With r²SCAN+D3(BJ), we obtain for rhombohedral Y4AuZn2Al (R-3m, No. 166) a volume of 22.6 Å³/atom.
With r²SCAN+rVV10 shifted to the HSE06 gap, we obtain for triclinic C10H10N4O8U (P-1, No. 2) a refractive index at long wavelengths of 1.73, an electronic permittivity of 3.00, a refractive index at 589 nm of 1.77, a birefringence at long wavelengths of 0.255, a birefringence at 589 nm of 0.283 and a Abbe number of 30.
With PET-OMat-S (machine-learned potential), we obtain for CaTlSn4 (Immm) (remark: doubtful: it relaxed to a cell whose proportions differ from the given one's by over 8%) a lowest optical phonon at the zone centre (negative if imaginary) of 39.03 cm⁻¹.
With r²SCAN+rVV10, we obtain for triclinic C13H11BrF3NO4 (P-1, No. 2) an electrons per atom (filled shells, N 2p) of 3.7, a band centre from the valence band top (filled shells, N 2p) of -3.50 eV, an electrons per atom (filled shells, Br 4p) of 5.0, a band centre from the valence band top (filled shells, Br 4p) of -1.82 eV, an electrons per atom (filled shells, F 2p) of 5.2 and a band centre from the valence band top (filled shells, F 2p) of -5.82 eV.
With PBEsol, we obtain for Ba6MgZnS8 (R32) a lowest optical phonon at the zone centre (negative if imaginary) of 50.09 cm⁻¹, a mean electronic relative permittivity of 5.195 and a long-wavelength refractive index (mean over directions) of 2.279.
With r²SCAN+rVV10, we obtain for triclinic BaAg2TiSe3S (P1, No. 1) a hole mass (at 16° from [011]) of 0.31 m_e, a hole mass (at 12° from [11−1]) of 0.52 m_e and a hole mass (at 12° from [101]) of 0.78 m_e.
With HSE06, we obtain for trigonal CaMg5Sb4 (P-3m1, No. 164) a calculated band gap of 0.82 eV.
Calculations on orthorhombic NaCuSe2 (Pnnm, No. 58) (temperature: 600, bands: hse06, carriers: holes, doping: 19) with AMSET without the carriers' screening of phonons (r²SCAN's bands fitted to HSE06's, with spin-orbit coupling) yield a Seebeck coefficient with 10¹⁹ holes per cm³ at 600 K by AMSET of 411 μV/K, a peak power factor with holes at 600 K by AMSET of 17.0 μW/(cm K²), a peak power factor with holes at 600 K by AMSET along the best axis of 55.2 μW/(cm K²), a ratio of the best axis's peak power factor with holes at 600 K by AMSET to the worst axis's at that doping of 37.2 and a peak figure of merit with holes at 600 K for an assumed lattice of 0.45.
With r2SCAN, we obtain for rhombohedral Ca2Rh3Zn (R-3m, No. 166) (+2% uniaxial strain along [0001], other dimensions held) a density of states within about 0.2 eV of the Fermi level of 0.850 states/eV per atom, an energy relative to the unstrained cell of 3.973 meV/atom and a uniaxial stress, positive in tension of 3.600 GPa.
With r2SCAN, we obtain for cubic W3Al (Pm-3n, No. 223) a net moment of 0.00 μB/atom.
With r2SCAN, we obtain for orthorhombic SrNbH5 (Pnnm, No. 58) a mean Bader charge (Sr) of 1.54 e, a mean Bader charge (Nb) of 1.38 e and a mean Bader charge (H) of -0.58 e.
Calculations on monoclinic MoSe2 (P2_1/m, No. 11) (-1.2% biaxial strain in the (001) plane) with r²SCAN+D3(BJ) yield a longest distance from Se to its first shell of neighbours of 2.624 Å and a strain normal to the (001) plane of 1.332 %.
Calculations on monoclinic MoMn3B4 (Pm, No. 6) with r2SCAN (remark: metallic, and in good metals electrons carry most of the heat) yield a bulk over shear modulus of 1.32, a longitudinal sound speed of 8.35 km/s, a transverse sound speed of 5.12 km/s, a mean sound speed of 5.66 km/s, a Debye temperature of 808 K and a minimum lattice thermal conductivity of 2.4 W/(m K).
With r2SCAN, we obtain for monoclinic SnSi2O6 (C2/c, No. 15) a lattice thermal conductivity in its best direction at 300 K by the Boltzmann equation in r2SCAN of 16.31 W/(m K).
Calculations on Ba2OTe(001) (P4/nmm) with a SrMg2N2(10-11) (P-3m1) overlayer with r²SCAN+rVV10 with HSE06 band edges yield a valence offset (film less substrate) of 1.00 eV and a conduction offset (film less substrate) of 1.53 eV.
With r²SCAN+U, we obtain for trigonal NiGeTeO6 (P-31c, No. 163) a highest phonon frequency of 745 cm-1, a mean phonon frequency of 420 cm-1, a Debye temperature of the mean phonon frequency of 805 K, a widest phonon gap of 23 cm-1, a zero point energy of 78.1 meV/atom and an isochoric specific heat at 298 K of 0.445 J/(g K).
Calculations on a Ho-for-Cd substitution in tetragonal Mg2Cd3TeS4 (I-4m2, No. 119) (site 2a at 0 0 0, in the growth that favours it most) with r²SCAN+rVV10 with HSE06 band edges yield a formation energy with Fermi level at valence band top (charge +1) of 0.14 eV and a formation energy with Fermi level at valence band top (charge 0) of 1.88 eV.
With AM05, we obtain for tetragonal YCr2Si2 (I4/mmm, No. 139) a density of states within about 0.2 eV of the Fermi level of 0.510 states/eV per atom and a largest spin moment on one atom of 2.147 μB.
Calculations on CmCuZnP2 (P3m1) with r2SCAN yield an energy of formation of -0.85 eV/atom.
With DD-r²SCANH, we obtain for monoclinic BaSeP2O8 (C2/m, No. 12) (-4.5% biaxial strain in the (001) plane) a calculated band gap of 5.01 eV.
With r²SCAN+U, we obtain for monoclinic AgCr3O8 (C2/m, No. 12) (at 300 K) a cubic forces at classical thermal displacements percent of harmonic of 15, a four phonon percent of heat carrying phonons scattering of 16 and a tunnelling percent of conductivity of 13.
With r2SCAN, we obtain for tetragonal Ti3InGa2 (P4/mmm, No. 123) a field gradient Vzz (In) of -10.8 ×10²¹ V/m², a field gradient's asymmetry (In) of 0.00, a quadrupole coupling size (In) of 201 MHz, a highest NQR line (In) of 33.6 MHz, a field gradient Vzz (Ga) of -8.31 ×10²¹ V/m² and a field gradient's asymmetry (Ga) of 0.00.
Calculations on trigonal Y3ZnGa2 (P-3m1, No. 164) with r2SCAN yield a bulk modulus of 70 GPa.
With evGW0@PBEsol, we obtain for orthorhombic Mg3SSe2 (Immm, No. 71) a calculated band gap of 3.19 eV.